Cu(111)–Mg-terminated MgB2(0001) interface by r2SCAN+rVV10 -> interfacial work of separation 2.88 J/m², work of adhesion (limited to the metal's work of cohesion) 2.88 J/m², equilibrium wetting angle θ_eq 56 degrees, interfacial spacing d 2.30 Å